| crystal | space group | theory | remark | result |
|---|---|---|---|---|
| O<sub>6</sub>Sc<sub>2</sub>TiV | R3, rhombohedral | vdW-DF-cx+U | not the ground state | net magnetic moment 3.0 μB/formula unit |
| BaCuGe | P63/mmc | r2SCAN+rVV10 | - | magnetic moment 0.00 μB/formula unit |
| TiFeO3 | R3c | PBEsol | - | magnetic moment per formula unit 0.00 μB |
| AlGeK | P-6m2, hexagonal | r²SCAN | - | magnetic moment 0.00 μB per formula unit |